Computed values

zinc-blende InP (space group F-43m), Be on In's site next to a vacancy of In by HSE06 (remark: Be_In–v_In(0) can rearrange into a lower defect; the host may rearrange around Be_In–v_In(0); Be_In–v_In can rearrange into a lower defect; v_In(0) can rearrange into a lower defect; the host may rearrange around v_In(0); v_In can rearrange into a lower defect) => association energy (isolated defects minus complex) for Fermi energy at the valence band edge 2.03 eV, association energy (isolated defects minus complex) for neutral defects 2.03 eV
θ-Al2O3 (space group C2/m), Ga on Al's site next to Hf on Al's site by PBE0 => association energy (isolated defects minus complex) for (Ga_Al–Hf_Al)^{+1} from Ga_Al^{0} + Hf_Al^{+1} -0.02 eV, association energy (isolated defects minus complex) for (Ga_Al–Hf_Al)^{-1} from Ga_Al^{0} + Hf_Al^{-1} 0.73 eV
alpha-quartz SiO2 (space group P3221), F on O's site next to a vacancy of O by PBE0 (remark: the host may rearrange around F_O(0)) => association energy (isolated defects minus complex) for (F_O–Vac_O)^{0} from F_O^{0} + Vac_O^{0} 0.67 eV
zircon-type hafnium orthosilicate, pair made of an yttrium dopant on a hafnium site and an oxygen vacancy defect by r2SCAN => association energy (isolated defects minus complex) for (Y_Hf–Vac_O)^{+1} from Y_Hf^{-1} + Vac_O^{+2} 0.99 eV, association energy (isolated defects minus complex) for (Y_Hf–Vac_O)^{-1} from Y_Hf^{-1} + Vac_O^{0} 0.36 eV, association energy (isolated defects minus complex) for (Y_Hf–Vac_O)^{-2} from Y_Hf^{-1} + Vac_O^{-1} -0.13 eV, association energy (isolated defects minus complex) for (Y_Hf–Vac_O)^{-3} from Y_Hf^{-1} + Vac_O^{-2} -0.96 eV
monoclinic ZrO2 (space group P21/c), Mg on Zr's site next to Si on Zr's site by HSE06 => association energy (isolated defects minus complex) for Fermi energy at mid-gap 0.57 eV
wurtzite aluminum nitride (space group P63mc, #186), pair made of a carbon dopant on a nitrogen site and an aluminum vacancy defect by HSE06 (remark: C_N–v_Al(0) can rearrange into a lower defect; C_N–v_Al can rearrange into a lower defect; v_Al can rearrange into a lower defect) => association energy (isolated defects minus complex) for neutral defects 2.10 eV
m-hafnia, pair made of an indium dopant on a hafnium site and a strontium dopant on a hafnium site by r2SCAN (remark: the host may rearrange around In_Hf–Sr_Hf(0); the host may rearrange around Sr_Hf(+1)) => association energy (isolated defects minus complex) for (In_Hf–Sr_Hf)^{0} from In_Hf^{-1} + Sr_Hf^{+1} 0.79 eV
cubic BAs (space group F-43m), Si on B's site next to interstitial H by r2SCAN => association energy (isolated defects minus complex) for (Si_B–H_i)^{0} from Si_B^{+1} + H_i^{-1} 1.15 eV